Simulation summary

Sm$_{2}$Ru$_{5}$Ga$_{9}$ (No. 139), (102) surface plane; r²SCAN; surface energy per unit area 1.65 J/m2
MnNi$_{4}$Si (No. 12); r²SCAN; C$_{44}$ 134 GPa; C$_{55}$ 75.0 GPa; C$_{66}$ 123 GPa; C$_{15}$ 31.9 GPa; C$_{25}$ 5.5 GPa; C$_{35}$ -32.0 GPa
Cr$_{2}$Pd$_{6}$Cu (No. 69); r²SCAN; atomic volume 14.3 A^3/atom
Tl2AgCu2F7 (I4/mmm); HSE06; calculated E$_{g}$ 2.66 eV
ordered AgInSe$_{1.5}$S$_{0.5}$ (No. 5); GW (G0W0@r2SCAN); renormalisation factor Z at the valence-band maximum 0.75; Z(CBM) 0.78
Se (No. 12), at 3 GPa; rVV10 (remark: doubtful: it relaxed to a cell whose proportions differ from the given one's by over 8%); lowest Γ-point phonon frequency excluding acoustic modes (imaginary reported as negative) 32.34 cm-1
BaCo(SeO$_{4}$)$_{2}$ (No. 148); r2SCAN+U; formation energy per atom -1.47 eV atom⁻¹
MnSn$_{2}$F$_{6}$ (No. 15); r2SCAN+U; formation energy per atom -2.55 eV atom⁻¹
Mg$_{3}$TeO$_{6}$ (No. 148); r²SCAN; calculated E$_{g}$ 4.04 eV
RbKAuSb (No. 40); r2SCAN+rVV10; energy offset between the first and second valence bands 0.53 eV
r-BN, -2% uniaxial strain along [11-20]; r2SCAN+rVV10; lowest Γ-point phonon frequency excluding acoustic modes (imaginary reported as negative) 757.6 cm-1
Rb$_{5}$H$_{3}$Cl$_{2}$ (No. 12), (100) surface plane, 6.2 Å film; PBEsol; surface energy per unit area 0.29 J/m2